r²SCAN gives monoclinic Pd2Sn2Sr (#12) a states at the Fermi level per eV per atom of its element (Sr 4d) of 0.34, a states at the Fermi level per eV per atom of its element (Pd 4d) of 0.19, a states at the Fermi level per eV per atom of its element (Sn 5s) of 0.054 and a states at the Fermi level per eV per atom of its element (Sn 5p) of 0.43.
r²SCAN gives orthorhombic Ga2Mg4Zn (#63) a states at the Fermi level per eV per atom of its element (Zn 3d) of 0.004, a states at the Fermi level per eV per atom of its element (Ga 4s) of 0.085 and a states at the Fermi level per eV per atom of its element (Ga 4p) of 0.40.